DFT results

r2SCAN predicts that Ti₅Co₄Pt (P4/mmm, #123) (remark: doubtful; other calculations of this phase find no net moment) has a total magnetic moment per formula unit of 3.61 μB. r2SCAN predicts that MgNiP (Pnma) has a total spin moment of 0.00 μB per formula unit. r2SCAN gives Ti₇Mn₈Al (Pm3̄m, #221) a total magnetic moment of 8.87 μB/formula unit. PBEsol gives RuPdAl₂ (Fm3̄m, #225) a magnetic moment per formula unit of 0.00 μB. r2SCAN predicts that Cd₄SnBi₄ (I4̄, #82) has a magnetic moment of 0.00 μB/formula unit. r2SCAN predicts that Tb₂Ge₂O₇ (terbium pyrogermanate) (P4₁2₁2, #92) (remark: 4f moments left out) has a total magnetic moment of 0.00 μB per formula unit. r²SCAN+rVV10 predicts that CdAlCl₄ (P1̄, #2) has a net moment per formula unit of 0.00 μB. HSE06 gives CsNaSiF₆ (F4̄3m, #216) a total magnetic moment of 0.00 μB per formula unit. r2SCAN gives Th₂N₂Se (P3̄m1, #164) a net moment of 0.00 μB/formula unit. PBE+U predicts that Na₅Fe₂Cr₅O₁₂ (C2, #5) (remark: another spin order may be lower) has a net moment per formula unit of 3.00 μB. r2SCAN predicts that NaTbSe2 (R-3m) (remark: other calculations of this phase find no net moment) has a net magnetic moment of 6.0 μB/formula unit. r²SCAN+D4 gives AsClF₈ (C2/c, #15) a total magnetization of 0.00 μB per formula unit. HSE06 gives KNaSO4 (P3m1) a total magnetic moment of 0.00 μB/formula unit. r²SCAN+rVV10 predicts that PNF₂ (Cmc2₁, #36) has a net magnetic moment of 0.00 μB/formula unit. LDA predicts that NaFeSe2 (I-4m2) (remark: not the ground state) has a total spin moment of 0.00 μB per formula unit. r²SCAN+U predicts that FeO (C2/c) has a total spin moment per formula unit of 0.00 μB. HSE03 predicts that RuFeIr4 (Pmmm) has a total magnetization of 2.81 μB per formula unit. LDA gives Na₂Cu₂CrTe₄ (C2/m, #12) (remark: other calculations of this phase find no net moment) a magnetic moment per formula unit of 2.79 μB. PBEsol predicts that SrCuF₆ (R3̄m, #166) (remark: doubtful) has a total magnetic moment per formula unit of 1.00 μB. r2SCAN gives In₂WN₂ (P6̄m2, #187) a net magnetic moment of 0.00 μB/formula unit. r2SCAN predicts that UIrPN (P4/nmm, #129) (remark: the magnetic order is undecided) has a magnetic moment of 0.00 μB per formula unit. HSE06 gives Sr6Lu17AgO32 (Pm) a total spin moment of 0.00 μB per formula unit. HSEsol gives tolbachite (copper(II) chloride) (remark: in its own antiferromagnetic order) a net moment per formula unit of 0.00 μB. HSEsol predicts that Tl₇CuSn₈P₈S₃₂ (P1, #1) has a net magnetic moment of 0.00 μB per formula unit. r2SCAN gives PdSi64 (P-43m) a total spin moment per formula unit of 0.00 μB. r²SCAN+rVV10 gives fluorite-type rhodium dihydride a total magnetization per formula unit of 0.00 Bohr magnetons. revPBE predicts that EuSi2 (I41/amd) (remark: other calculations of this phase find no net moment) has a magnetic moment per formula unit of 6.85 μB. r²SCAN+U gives Na2NiSnO4 (C2/m) (remark: the magnetic order is undecided) a magnetic moment of 1.33 μB per formula unit. r²SCAN+rVV10 gives La4BiSe3 (Pm-3m) a net magnetic moment of 0.00 μB per formula unit. r2SCAN predicts that CaCu₂Ga (Pnma, #62) has a magnetic moment of 0.00 μB per formula unit. r²SCAN+U gives Bi3Fe5O12 (Ia-3d) a net magnetic moment of 5.0 μB per formula unit. r²SCANh predicts that InSbSe (Pbam, #55) has a magnetic moment of 0.00 μB per formula unit.